Simulation summary

compound	space group	theory	remark	result
CoPd	P-6m2	DFT-PBEsol	-	total magnetization 2.17 μB per formula unit
cubic RhSCl	F$\bar{4}$3m	DFT-r2SCAN	-	net magnetic moment 0.00 μB/formula unit
trigonal NbCrN$_{2}$	P3m1	SCAN	another spin order may be lower	magnetic moment 1.57 μB/formula unit
tetragonal YB$_{3}$O$_{6}$	I$\bar{4}$2d	r2SCAN+rVV10	-	net moment per formula unit 0.00 μB
trigonal CrTaAs$_{2}$	P$\bar{3}$m1	DFT-r2SCAN	-	total spin moment 0.00 μB per formula unit
K2SiH3Br	R3m	DFT-PBE	-	magnetic moment 0.00 μB/formula unit
trigonal NiAs$_{2}$O$_{6}$	P$\bar{3}$1m	r2SCAN+U	-	net magnetic moment 0.00 μB/formula unit
Ca2FeO3	P-3m1	DFT-PBEsol	-	total magnetic moment 4.00 μB/formula unit
triclinic RuZr3Ba2F20	P1	DFT-r2SCAN	the magnetic order is undecided	M$_{tot}$ per f.u. 2.00 μ_B
rhombohedral RbPaSb$_{2}$	R$\bar{3}$m	r2SCAN+rVV10	-	total spin moment per formula unit 0.00 μB
monoclinic CsVSe$_{2}$O$_{6}$	Cc	DFT-r2SCAN	another spin order may be lower	total magnetic moment 2.0 μB per formula unit
monoclinic BaSn$_{2}$Br$_{6}$	P2$_{1}$/c	HSE06+D3	-	magnetic moment 0.00 μB/formula unit